Calculated properties

O3PdS in No. 11
functional: HSE
computed direct gap E_g^dir: 3.51 eV
computed SOC-corrected band gap: 3.24 eV

non-crystalline Ti0.75La0.25O1.875
functional: r²SCAN+rVV10
remark: a learned potential made the glass
density: 4.648 g/cm³
modulus of elasticity in tension: 98.757 GPa
average number of nearest neighbors per cation: 6.135
average bond length: 2.127 angstrom
formation energy E_f: -3.460 eV/atom

Ga2MnTi in No. 123
functional: r²SCAN
L*: 75
CIE 1976 a* coordinate: 1
b* value: 3
chroma in the CIE L*a*b* colour space: 3

NiSnF4 in P-1
functional: r²SCAN+U
Néel point: 27 K
magnetic ordering temperature in the mean-field approximation: 46 K
paramagnetic Curie–Weiss temperature: -47 K
magnon energy bandwidth: 12 meV
spin-wave velocity v_sw (maximum): 4.8 km/s
minimum spin-wave velocity: 2.2 km/s

(100)-oriented F2NaNbO2 surface in No. 14, terminated by F over Na, from the bulk band edges
functional: HSE
valence band maximum below the vacuum level: 8.2 eV

TiTa3W4 in Immm
functional: r²SCAN
ρλ along the worst axis: 11.3 ×10⁻¹⁶ Ω m²

VSi2 in Fddd
functional: GGA-PBEsol
density: 4.76 g/cm³
formation energy ΔE_cp relative to the most competing phases: 25 meV per atom
D(E_F): 0.49 per eV per atom
measured: VSi2 (C40, P6222): density 4.71 g/cm³ (calculated from X-ray cell)

Ga2LaY in No. 123
functional: r²SCAN
distance between the nearest yttrium and gallium atoms: 3.08 angstrom
distance between the nearest lanthanum and gallium atoms: 3.28 angstrom

B2 IrAl in Pm-3m
functional: revPBE+D3
lattice parameter a: 2.970 angstrom
measured: a = 2.988 Å (B2, Ir-rich, nominal 49 at.% Al, ingot alloy, XRD)

Cu2InNi2Sn in No. 107
functional: MACE-MPA-0 (machine-learned potential)
V/N: 15 Å³ per atom

ZrO2 in P42/nmc, Sc on Zr's site, in the growth that favours it most
functional: r²SCAN with HSE06 band edges
formation energy for E_F in the middle of the band gap: 0.03 eV

Ge2Os in No. 12
functional: r²SCAN + spin-orbit coupling
remark: The undoped crystal's own electrons and holes change the coefficient by 10 μV/K or more up to 10²⁰ per cm³ at 300 K, up to 10²⁰ at 600 K and up to 10²¹ at 900 K, and the second set's often at heavier doping and lower temperature too. Those values hang on the overlap, and on giving electrons and holes the same relaxation time. HSE06 gives these bands a gap of 0.22 eV
zero-doping Seebeck coefficient at 300 K in the third most conductive principal direction: -71 μV K⁻¹
zero-doping Seebeck coefficient at 600 K in the third most conductive principal direction: -52 μV K⁻¹
zero-doping Seebeck coefficient at 900 K in the third most conductive principal direction: -40 μV K⁻¹

Al2As3In6P5 in No. 8
functional: PET-OMat-S (machine-learned potential)
minimum optical phonon frequency ω_min at the Γ point (imaginary modes negative): 45.83 cm⁻¹

Na3OPS3 in No. 36
functional: r²SCAN
upper limit of the energy barrier to polarisation reversal: 552 meV per atom
upper bound on the ideal switching field: 212 MV/cm
nonpolar reference energy per atom above the polar state: 552 meV per atom

Bi4S3Se3 in No. 26, N on the Se site (NSe), 2a site, fractional coordinates 0, 0.05, 0.71, growth limit where the defect forms most readily
functional: r²SCAN+rVV10 with HSE06 band edges
remark: further charges may be stable
formation energy (charge +3, Fermi level at VBM): 2.11 eV
formation energy (charge -1, Fermi level at VBM): 3.70 eV

CeO8SrV2 in No. 119
functional: r²SCAN + spin-orbit coupling
valence-band spin splitting: 0.00 meV
CB spin splitting: 3 meV

Cl3CuFeI in No. 1
functional: HSE
magnitude of the largest Fe magnetic moment within atomic spheres: 3.87 μ_B
magnitude of the largest Cl magnetic moment within atomic spheres: 0.13 μ_B
magnitude of the largest I magnetic moment within atomic spheres: 0.13 μ_B

Al2BiP in No. 122
functional: r²SCAN and r²SCAN+rVV10
low-frequency dielectric constant: 13

CH3CsN2O in No. 19
functional: r²SCAN+rVV10 shifted to the HSE06 gap
n(0): 1.66
ε_∞: 2.74
index of refraction n for 589 nm light: 1.68
Δn (long-wavelength limit): 0.038
589 nm birefringence: 0.043
Abbe coefficient: 48

Se2Zr in No. 11, at a temperature of 600 K
functional: r²SCAN
50% thermal conductivity accumulation frequency at 100 nm grain size: 63 cm⁻¹
90% thermal conductivity accumulation frequency at 100 nm grain size: 153 cm⁻¹

Ir2Mg2Sn in No. 71, 193Ir Mössbauer spectrum
functional: r²SCAN
Ir isomer shift relative to Ir metal: 0.72 mm/s

Ru2TiSi in Fm-3m
functional: r²SCAN
bandgap pressure coefficient α_P: -7.6 meV/GPa
computed band gap volume deformation potential: 2.02 eV
computed derivative of the smallest direct gap with respect to ln V: -1.60 eV
bulk modulus B: 266 GPa

ClN3Sr in No. 11
functional: r²SCAN
m* of holes at 13° from the a-axis: 4.2 m0
hole mass 13° off the ab-plane normal: 13 m0
m*_h,b: 22 m0

BaF6Hf in No. 67, electrons in the conduction band
functional: HSE06 + spin-orbit coupling
Seebeck coefficient at 600 K and a carrier concentration of 1e+18 cm⁻³: -722 μV K⁻¹
Seebeck coefficient at 600 K and a carrier concentration of 1e+19 cm⁻³: -525 μV K⁻¹
Seebeck coefficient at 600 K and a carrier concentration of 1e+20 cm⁻³: -330 μV K⁻¹
Seebeck coefficient at 600 K and a carrier concentration of 1e+21 cm⁻³: -161 μV K⁻¹